At the DFT (r2SCAN) level, U5CAs2S2 (space group C2/m) shows a unit cell volume (20 atoms) of 442.0 Å³.
At the DFT (r2SCAN) level, FeCo3B4 (space group Pm) shows a unit cell volume (8 atoms) of 61.36 Å³.
At the DFT-PBEsol level, HfWN2 (space group P-6m2) shows a unit cell volume (4 atoms) of 43.09 Å³.
According to r²SCAN+D3(BJ), Ga8SeS7 (space group Cm) has a unit cell volume of 698.3 Å³ and a number of formula units Z of 2.
According to DFT (r2SCAN), In2Te2S (space group Imm2) has a unit cell volume (10 atoms) of 340.6 Å³.
According to GFN1-xTB (tight binding), WTiS2Se2 (space group P-6m2) has a unit cell volume (6 atoms) of 105.9 Å³.
At the MACE-MPA-0 (machine-learned potential) level, GeScSbSe4 (space group I-4m2) shows a unit cell volume of 353.6 Å³ and a number of formula units Z of 2.
According to r²SCAN+rVV10, AcCuTeS (space group P21/c) has a unit cell volume of 400.0 Å³ and a number of atoms in the cell of 16.
At the optB86b-vdW level, Li(NH3)Br (space group P2_1) shows a unit cell volume of 160.1 Å³ and a number of formula units Z of 2.
According to DFT (r2SCAN), Ca2Nb2O7 (space group C2/m) has a unit cell volume of 353.4 Å³ and a number of formula units Z of 2.
At the MACE-MPA-0 (machine-learned potential) level, InGa2AlO6 (space group R3) shows a unit cell volume (hexagonal axes) of 312.1 Å³ and a number of formula units Z of 3.
At the SevenNet-0 (machine-learned potential) level, Sr5MgS6 (space group C2/m) shows a unit cell volume of 631.3 Å³ and a number of atoms in the cell of 24.
According to DFT (r2SCAN), TbCoC (space group P42/mmc) has a unit cell volume (Z = 2) of 92.16 Å³.
According to DFT (r2SCAN), TaPd5Ag2 (space group I4/mmm) has a unit cell volume (16 atoms) of 250.4 Å³.
According to DFT (LDA), Ga2AlP2Sb (space group Imm2) has a unit cell volume (Z = 2) of 267.9 Å³.
At the SevenNet-l3i5 (machine-learned potential) level, SrCuP (space group P6_3/mmc) shows a unit cell volume of 126.1 Å³ and a number of formula units Z of 2.
According to DFT (LDA), In3Se2S (space group P3m1) has a unit cell volume (Z = 2) of 319.9 Å³.
According to DFT (r2SCAN), NbMo2N3 (space group P-3m1) has a unit cell volume of 123.2 Å³, a number of formula units Z of 2 and a volume per atom of 10.27 Å³.
According to r²SCAN+rVV10, MoOF4 (space group C2/c) has a unit cell volume (96 atoms) of 1337 Å³.
At the PET-OMAD-S (machine-learned potential) level, MoRu2Al (space group Fm-3m) shows a unit cell volume (16 atoms) of 221.9 Å³.
At the DFT (r2SCAN) level, Rb2Na4ZnSn2 (space group C2/m) shows a unit cell volume (18 atoms) of 621.7 Å³.
According to SevenNet-l3i5 (machine-learned potential), Fe5IrSi2 (space group P-4m2) has a unit cell volume of 90.87 Å³ and a number of formula units Z of 1.
According to r²SCAN+rVV10, TiP3N6 (space group C2/c) has a unit cell volume of 418.8 Å³ and a number of atoms in the cell of 40.
At the r²SCANh level, Ca7PbTi8Te8O48 (space group P312) shows a unit cell volume of 928.1 Å³ and a number of formula units Z of 1.